First-principles data

AlMnZr2 (P4/mmm); r2SCAN; absolute value of the nuclear quadrupole coupling constant of manganese: 11.3 MHz; highest ν_NQR(Mn): 3.40 MHz; Vzz at the Al nucleus: -2.04 ×10²¹ V/m²; electric field gradient asymmetry η at the aluminum nucleus: 0.00; absolute value of the nuclear quadrupole coupling constant of aluminum: 7.22 MHz; highest ν_NQR(Al): 2.17 MHz
CuAgY2O4 (P-6m2); r2SCAN; absolute value of the nuclear quadrupole coupling constant of copper: 48.0 MHz; highest ν_NQR(Cu): 24.0 MHz
SnBiLaO6 (P-31c); r2SCAN; absolute value of the nuclear quadrupole coupling constant of bismuth: 115 MHz; highest ν_NQR(Bi): 19.1 MHz; Vzz at the Sn nucleus: 4.13 ×10²¹ V/m²; electric field gradient asymmetry η at the tin nucleus: 0.00; Vzz at the O nucleus: -8.36 ×10²¹ V/m²; electric field gradient asymmetry η at the oxygen nucleus: 0.89
Mn2CrV (P4/mmm); r2SCAN; absolute value of the nuclear quadrupole coupling constant of chromium: 6.57 MHz; highest ν_NQR(Cr): 3.29 MHz; Vzz at the Mn nucleus: -0.71 ×10²¹ V/m²; electric field gradient asymmetry η at the manganese nucleus: 0.91; absolute value of the nuclear quadrupole coupling constant of manganese: 5.66 MHz; highest ν_NQR(Mn): 1.52 MHz
FrYB4H16 (I41/a); r2SCAN; absolute value of the nuclear quadrupole coupling constant of boron: 0.725 MHz; highest ν_NQR(B): 0.365 MHz
Pd4Ca2GeP3 (P-4m2); r2SCAN; absolute value of the nuclear quadrupole coupling constant of germanium: 59.2 MHz; highest ν_NQR(Ge): 9.86 MHz
AlAm2TaO6 (I4/m); r2SCAN; absolute value of the nuclear quadrupole coupling constant of tantalum: 36.5 MHz; highest ν_NQR(Ta): 7.83 MHz
CuPd9Ta2 (P4/mmm); r2SCAN; absolute value of the nuclear quadrupole coupling constant of copper: 3.24 MHz; highest ν_NQR(Cu): 1.62 MHz
TiCs2Cl2F4 (C2/m); r2SCAN+rVV10; absolute value of the nuclear quadrupole coupling constant of titanium: 52.7 MHz; highest ν_NQR(Ti): 11.2 MHz; Vzz at the Cl nucleus: 8.84 ×10²¹ V/m²; electric field gradient asymmetry η at the chlorine nucleus: 0.09; absolute value of the nuclear quadrupole coupling constant of chlorine: 17.5 MHz; highest ν_NQR(Cl): 8.74 MHz
Al3In2IrSc3 (P-62m); r2SCAN; absolute value of the nuclear quadrupole coupling constant of indium: 153 MHz; highest ν_NQR(In): 25.5 MHz; Vzz at the Al nucleus: -2.21 ×10²¹ V/m²; electric field gradient asymmetry η at the aluminum nucleus: 0.21; absolute value of the nuclear quadrupole coupling constant of aluminum: 7.82 MHz; highest ν_NQR(Al): 2.33 MHz
ThAsSe (P4/nmm); r2SCAN; absolute value of the nuclear quadrupole coupling constant of arsenic: 152 MHz; highest ν_NQR(As): 75.9 MHz; Vzz at the Se nucleus: -5.19 ×10²¹ V/m²; electric field gradient asymmetry η at the selenium nucleus: 0.00
GdLaCs2O4 (P-3m1); r2SCAN; absolute value of the nuclear quadrupole coupling constant of lanthanum: 81.7 MHz; highest ν_NQR(La): 17.5 MHz; Vzz at the Gd nucleus: 24.5 ×10²¹ V/m²; electric field gradient asymmetry η at the gadolinium nucleus: 0.00; absolute value of the nuclear quadrupole coupling constant of gadolinium: 754 MHz; highest ν_NQR(Gd): 377 MHz
Ni6Ca2SiP (R-3m); r2SCAN; absolute value of the nuclear quadrupole coupling constant of nickel: 8.36 MHz; highest ν_NQR(Ni): 4.79 MHz; Vzz at the Si nucleus: -5.53 ×10²¹ V/m²; electric field gradient asymmetry η at the silicon nucleus: 0.00; Vzz at the P nucleus: 3.03 ×10²¹ V/m²; electric field gradient asymmetry η at the phosphorus nucleus: 0.00
AuPd6Ba2B (R-3m); r2SCAN; absolute value of the nuclear quadrupole coupling constant of palladium: 120 MHz; highest ν_NQR(Pd): 35.2 MHz; electric field gradient asymmetry η at the boron nucleus: 0.00
CuPtSc2 (P4/mmm); r2SCAN; absolute value of the nuclear quadrupole coupling constant of copper: 4.69 MHz; highest ν_NQR(Cu): 2.35 MHz
CeLa2Rb2S6 (C2/m); r2SCAN+rVV10; absolute value of the nuclear quadrupole coupling constant of lanthanum: 41.0 MHz; highest ν_NQR(La): 8.78 MHz; Vzz at the Ce nucleus: 7.38 ×10²¹ V/m²; electric field gradient asymmetry η at the cerium nucleus: 0.19
Rh3MgB (Imm2); r2SCAN; absolute value of the nuclear quadrupole coupling constant of boron: 0.346 MHz; highest ν_NQR(B): 0.173 MHz
BeMgTe2 (Pmn21); r2SCAN+rVV10; absolute value of the nuclear quadrupole coupling constant of beryllium: 0.080 MHz; highest ν_NQR(Be): 0.040 MHz
RuRb2Cl2F4 (C2/m); r2SCAN+rVV10; absolute value of the nuclear quadrupole coupling constant of ruthenium: 219 MHz; highest ν_NQR(Ru): 65.5 MHz; Vzz at the Cl nucleus: 16.6 ×10²¹ V/m²; electric field gradient asymmetry η at the chlorine nucleus: 0.29; absolute value of the nuclear quadrupole coupling constant of chlorine: 32.8 MHz; highest ν_NQR(Cl): 16.6 MHz
MoTaC (P4/nmm); r2SCAN; absolute value of the nuclear quadrupole coupling constant of molybdenum: 2.57 MHz; highest ν_NQR(Mo): 0.772 MHz; Vzz at the C nucleus: -0.68 ×10²¹ V/m²; electric field gradient asymmetry η at the carbon nucleus: 0.00
MgCaSrSbAs (Cmc21); r2SCAN+rVV10; absolute value of the nuclear quadrupole coupling constant of arsenic: 36.4 MHz; highest ν_NQR(As): 18.9 MHz
Cd6ZrSc (P-6m2); r2SCAN; absolute value of the nuclear quadrupole coupling constant of zirconium: 20.6 MHz; highest ν_NQR(Zr): 6.18 MHz
GaNaH4 (Cmcm); r2SCAN; absolute value of the nuclear quadrupole coupling constant of gallium: 5.99 MHz; highest ν_NQR(Ga): 3.29 MHz
Hg2KCsSb2 (P-3m1); r2SCAN+rVV10; absolute value of the nuclear quadrupole coupling constant of potassium: 0.060 MHz; highest ν_NQR(K): 0.030 MHz; Vzz at the Sb nucleus: -33.9 ×10²¹ V/m²; electric field gradient asymmetry η at the antimony nucleus: 0.00; absolute value of the nuclear quadrupole coupling constant of antimony: 445 MHz; highest ν_NQR(Sb): 133 MHz
BaNdZn3GaO7 (P63mc); r2SCAN; absolute value of the nuclear quadrupole coupling constant of zinc: 13.9 MHz; highest ν_NQR(Zn): 4.00 MHz; Vzz at the Ga nucleus: 2.17 ×10²¹ V/m²; electric field gradient asymmetry η at the gallium nucleus: 0.00; absolute value of the nuclear quadrupole coupling constant of gallium: 8.99 MHz; highest ν_NQR(Ga): 4.50 MHz
BaSb2O6 (P-31m); r2SCAN; absolute value of the nuclear quadrupole coupling constant of antimony: 41.7 MHz; highest ν_NQR(Sb): 12.5 MHz; Vzz at the O nucleus: 8.39 ×10²¹ V/m²; electric field gradient asymmetry η at the oxygen nucleus: 0.97; absolute value of the nuclear quadrupole coupling constant of oxygen: 5.19 MHz; highest ν_NQR(O): 1.38 MHz
VCsP2O7 (P21/c); r2SCAN+U; absolute value of the nuclear quadrupole coupling constant of vanadium: 11.4 MHz; highest ν_NQR(V): 2.45 MHz
RuMnZr2 (P4/mmm); r2SCAN; absolute value of the nuclear quadrupole coupling constant of manganese: 5.19 MHz; highest ν_NQR(Mn): 1.56 MHz; Vzz at the Ru nucleus: -2.20 ×10²¹ V/m²; electric field gradient asymmetry η at the ruthenium nucleus: 0.00; absolute value of the nuclear quadrupole coupling constant of ruthenium: 24.5 MHz; highest ν_NQR(Ru): 7.35 MHz
PdRh5Ti3 (P63/mcm); r2SCAN; absolute value of the nuclear quadrupole coupling constant of palladium: 23.8 MHz; highest ν_NQR(Pd): 7.14 MHz
SrPdAl4 (Cmcm); r2SCAN; absolute value of the nuclear quadrupole coupling constant of palladium: 31.5 MHz; highest ν_NQR(Pd): 8.41 MHz
ZrTi4Ru (C2/m); r2SCAN; absolute value of the nuclear quadrupole coupling constant of ruthenium: 54.4 MHz; highest ν_NQR(Ru): 14.7 MHz
In2Zn2Ca2Sr (R-3m); r2SCAN; absolute value of the nuclear quadrupole coupling constant of calcium: 1.12 MHz; highest ν_NQR(Ca): 0.239 MHz; Vzz at the Zn nucleus: 8.56 ×10²¹ V/m²; electric field gradient asymmetry η at the zinc nucleus: 0.00; absolute value of the nuclear quadrupole coupling constant of zinc: 25.2 MHz; highest ν_NQR(Zn): 7.57 MHz